According to r²SCAN+U, Mg2VO3 (P-3m1) (at 600 K) has an intragranular κ_lat along the a axis (grain size 100 nm) of 12 W m-1 K-1, an intragrain lattice thermal conductivity along b for a grain size of 100 nm of 12 W m-1 K-1 and a phonon thermal conductivity in the c direction inside one 100 nm grain of 7.4 W m-1 K-1.

According to DFT-HSE06, the complex formed by substitutional F on the O site and a vacant Sc site in cubic Sc2O3 (remark: the host may rearrange around F_O–v_Sc(+2); the host may rearrange around v_Sc(+2); a lower state of v_Sc(+2) may be missing) has an E_b (> 0 is attractive) for Fermi level at the host's own trapped hole's level of 0.11 eV.

At the DFT-r2SCAN level, V2Co3Ni (Cmmm) (at 2.5 GPa) shows a lowest optical phonon frequency at Γ (imaginary shown as negative) of 148.2 1/cm.

According to r²SCAN+U, Rb2YNp3O12 (P-1) has a per-atom electron population of the occupied Rb(4p) states of 6.0, an occupied Rb 4p band center relative to the valence band maximum of -9.59 eV, a per-atom electron population of the occupied Y(4d) states of 1.1, an occupied Y 4d band center relative to the valence band maximum of -2.86 eV, a per-atom electron population of the occupied Np(6d) states of 1.7 and an occupied Np 6d band center relative to the valence band maximum of -3.24 eV.

At the r²SCAN+rVV10 shifted to the HSE06 gap level, CO2 (P42/mnm) shows a refractive index extrapolated to infinite wavelength of 1.51, a clamped-ion dielectric permittivity ε(∞) of 2.28, a refractive index n (λ = 589 nm) of 1.52, an optical birefringence (λ → ∞) of 0.251, a birefringence at 589 nm of 0.261 and a V-number of 68. Measurements on CO2 (cubic) find a refractive index of 1.4 (at 589 nm, solid CO2).

According to HSEsol, TiFePd2 (I4/mmm) has a volume per atom of 14.1 A^3/atom.

According to DFT-PBEsol, a film with its surfaces parallel to the (100) planes of SrAg2GaSi (about 9 Å thick (on the ordered crystal's own axes)) has a density of states N(E) averaged over approximately E_F ± 0.2 eV of 0.364 states/eV per atom.

According to DFT-r2SCAN, Sc3RuIr2Ge3 (Amm2) has an EFG V_zz (Ru) of 8.31 ×10²¹ V/m², a magnitude of the Ru quadrupole coupling constant of 92.4 MHz and a highest-frequency Ru NQR line of 27.5 MHz.

According to r²SCAN+rVV10, BaP3 (P21/c) has an elastic modulus c11 of 88.2 GPa, an elastic modulus c12 of 23.5 GPa, an elastic modulus c13 of 22.5 GPa, an elastic modulus c22 of 62.9 GPa, an elastic modulus c23 of 36.4 GPa and an elastic modulus c33 of 100 GPa.

At the DFT-r2SCAN level, Np2O2Se (P-3m1) shows a m_e* (∥ ab) of 1.2 mₑ and an electron effective mass along c of 3.4 mₑ.

According to DFT-r2SCAN, Ba6PtAu2P (R3) has a ΔE_f of -0.77 eV/atom.

According to DFT-r2SCAN, CuHg2AlS4 (I-4) has an EFG V_zz (Cu) of -0.68 ×10²¹ V/m², an electric field gradient asymmetry η at the copper nucleus of 0.00, a magnitude of the Cu quadrupole coupling constant of 3.59 MHz, a highest-frequency Cu NQR line of 1.80 MHz, an EFG V_zz (Al) of -0.28 ×10²¹ V/m² and an electric field gradient asymmetry η at the aluminum nucleus of 0.00.